Computed values

r2SCAN+D3(BJ) gives Cl4 Se1 W1 (P-1) (keeping the WSCl4 lattice) a lowest optical phonon at the zone centre (negative if imaginary) of 42.26 cm⁻¹.

r2SCAN+rVV10 gives As1 Pt1 S4 (C2/m) (T = 300 K) a frequency below which heat is carried (50%) of 58 cm-1 and a frequency below which heat is carried (90%) of 139 cm-1.

r2SCAN gives intermetallic Hf2NiCu3Al2 (P3m1) a computed band gap of 0.00 eV.

r2SCAN gives Ge2 O7 Sc1 Tb1 (C2) (remark: 4f levels left out) a computed least direct gap of 4.75 eV.

B3LYP predicts that marcasite-type FeSe2 has a computed least direct gap of 2.81 eV.

r2SCAN+rVV10 gives a (010)-oriented ordered SrTe0.75S0.25 surface (P2/c) (terminated by 2 Te, with 2 Sr beneath) a filled surface states above valence top of 0.50 eV and a tensile surface stress averaged over directions of 0.6 N/m.

LDA gives SbInSe3 (R3c) (remark: doubtful) a mean electronic relative permittivity of 17.51 and a long-wavelength refractive index (mean over directions) of 4.185.

r2SCAN shifted to the HSE06 gap predicts that ordered K1.5Na0.5MgSn (Pm) has a computed onset above band gap of 0.35 eV, an onset of direct absorption at 10 per μm of 1.33 eV, a direct absorption at 589 nm of 67 per μm and an efficiency of an ideal solar cell 0.5 μm thick by direct absorption of 4.8 %.